Calculated properties

r2SCAN meta-GGA predicts that CdScAsS (R3m) has a unit-cell volume (hexagonal axes) of 322.5 Å³, a number of formula units Z of 3 and a volume per atom of 26.88 Å³.

r2SCAN meta-GGA gives SrCa₂(PO₄)₂ (No. 166) a unit cell volume (hexagonal axes, Z = 3) of 459.8 Å³ and a volume per atom of 11.79 Å³.